{"compound": "AsBa₂Rh", "space_group": "Amm2", "method": "r²SCAN+rVV10", "C_abs/V of a small sphere in water (400–700 nm) [μm²/μm³]": 18, "C_abs/V of a small sphere in water (700–1350 nm) [μm²/μm³]": 2.9}
{"compound": "Ba2Au3InGe4", "space_group": "P-4m2", "method": "r2SCAN meta-GGA", "C_abs/V of a small sphere in water (400–700 nm) [μm²/μm³]": 16, "C_abs/V of a small sphere in water (700–1350 nm) [μm²/μm³]": 7.2}
{"compound": "hexagonal Ni₂Si", "method": "r2SCAN meta-GGA", "C_abs/V of a small sphere in water (400–700 nm) [μm²/μm³]": 22, "C_abs/V of a small sphere in water (700–1350 nm) [μm²/μm³]": 6.5}
{"compound": "FeRhRuTi", "space_group": "F4̄3m", "method": "r2SCAN meta-GGA", "C_abs/V of a small sphere in water (400–700 nm) [μm²/μm³]": 7.3, "C_abs/V of a small sphere in water (700–1350 nm) [μm²/μm³]": 3.2}
{"compound": "Al₂Ba₂Mg", "space_group": "C2/m", "method": "r2SCAN meta-GGA", "C_abs/V of a small sphere in water (400–700 nm) [μm²/μm³]": 20, "C_abs/V of a small sphere in water (700–1350 nm) [μm²/μm³]": 7.1}
{"compound": "CuPdSi₂Y", "space_group": "I4̄m2", "method": "r2SCAN meta-GGA", "C_abs/V of a small sphere in water (400–700 nm) [μm²/μm³]": 20, "C_abs/V of a small sphere in water (700–1350 nm) [μm²/μm³]": 7.4}
{"compound": "CrPTa", "space_group": "P4/nmm", "method": "r2SCAN meta-GGA", "C_abs/V of a small sphere in water (400–700 nm) [μm²/μm³]": 9.8, "C_abs/V of a small sphere in water (700–1350 nm) [μm²/μm³]": 3.6}
{"compound": "SbSeTe₂Y₄", "space_group": "P2/m", "method": "r²SCAN+rVV10", "C_abs/V of a small sphere in water (400–700 nm) [μm²/μm³]": 17, "C_abs/V of a small sphere in water (700–1350 nm) [μm²/μm³]": 18}
{"compound": "Ga₃Pt₂SnSr₂", "space_group": "Cm", "method": "r2SCAN meta-GGA", "C_abs/V of a small sphere in water (400–700 nm) [μm²/μm³]": 22, "C_abs/V of a small sphere in water (700–1350 nm) [μm²/μm³]": 6.3}
{"compound": "AuLaSi₃Y", "space_group": "Fmmm", "method": "r2SCAN meta-GGA", "C_abs/V of a small sphere in water (400–700 nm) [μm²/μm³]": 14, "C_abs/V of a small sphere in water (700–1350 nm) [μm²/μm³]": 5.5}
{"compound": "Ca2CuIn3", "space_group": "Pmm2", "method": "r2SCAN meta-GGA", "C_abs/V of a small sphere in water (400–700 nm) [μm²/μm³]": 24, "C_abs/V of a small sphere in water (700–1350 nm) [μm²/μm³]": 3.4}
{"compound": "Al₂Pt₃", "space_group": "P3̄m1", "method": "r2SCAN meta-GGA", "C_abs/V of a small sphere in water (400–700 nm) [μm²/μm³]": 20, "C_abs/V of a small sphere in water (700–1350 nm) [μm²/μm³]": 4.9}
{"compound": "Mg2Ni3Si", "space_group": "R-3m", "method": "r2SCAN meta-GGA", "C_abs/V of a small sphere in water (400–700 nm) [μm²/μm³]": 20, "C_abs/V of a small sphere in water (700–1350 nm) [μm²/μm³]": 4.1}
{"compound": "Al₇LaNi₅", "space_group": "Imm2", "method": "r2SCAN meta-GGA", "C_abs/V of a small sphere in water (400–700 nm) [μm²/μm³]": 14, "C_abs/V of a small sphere in water (700–1350 nm) [μm²/μm³]": 5.3}
{"compound": "PtSn₂Zr₆", "space_group": "P6̄2m", "method": "r2SCAN meta-GGA", "C_abs/V of a small sphere in water (400–700 nm) [μm²/μm³]": 16, "C_abs/V of a small sphere in water (700–1350 nm) [μm²/μm³]": 4.8}
{"compound": "Pd2PtB", "space_group": "Pmmn", "method": "r2SCAN meta-GGA", "C_abs/V of a small sphere in water (400–700 nm) [μm²/μm³]": 19, "C_abs/V of a small sphere in water (700–1350 nm) [μm²/μm³]": 4.3}